Calculated properties

| Crystal | Symmetry | Method | Remark | Enthalpy of mixing ΔH_mix from the Cmmm end members Pb₃CdSn₂Te₆ and Pb₃CdSn₂Se₆ [meV/atom] |
|---|---|---|---|---|
| orthorhombic Pb₃CdSn₂Te₄Se₂ | Cmmm, #65 | PET-OMat-S (machine-learned potential) | doubtful: the cell and its end members may not have kept one structure | 23.66 |